r2SCAN+rVV10 predicts that Sb₅Se₅S₂ in C2/m, No. 12 has an energy of formation of -0.20 eV/atom.
r2SCANh predicts that Zn(N3)2 in C2 has an electronic permittivity of 2.82, a lowest optical vibration at Γ of 53 cm⁻¹ and a highest vibration at Γ, with the longitudinal shift of 2330 cm⁻¹.
r2SCAN + SOC gives holes in t-Se (remark: The undoped crystal's own electrons and holes change the coefficient by 10 μV/K or more up to 10¹⁸ per cm³ at 900 K, and the second set's often at heavier doping and lower temperature too. Those values hang on the gap, and on giving electrons and holes the same relaxation time. r2SCAN usually makes a gap too narrow. HSE06 gives these bands a gap of 1.54 eV) a Seebeck coefficient at 600 K (doping 1e+18 per cm³) of 692 μV/K, a Seebeck coefficient at 600 K (doping 1e+19 per cm³) of 494 μV/K, a Seebeck coefficient at 600 K (doping 1e+20 per cm³) of 295 μV/K and a Seebeck coefficient at 600 K (doping 1e+21 per cm³) of 102 μV/K.
r2SCAN+rVV10 gives AgAuBr2Cl2 in C2/c a hole density of states mass of 6.9 m_e, an effective density of valence states at 300 K of 4.6e+20 per cm³ and a distance to the next valence band of 0.05 eV.